Simulation summary

triclinic Y5TaWO12 in P-1 by DFT (r2SCAN) => cell volume 508.4 Å³, number of atoms in the cell 38, volume per atom 13.38 Å³
rhombohedral CdMg3S4 in R-3m by DFT (r2SCAN) => volume of the conventional unit cell (hexagonal axes) 439.7 Å³, number of formula units Z 3, volume per atom 18.32 Å³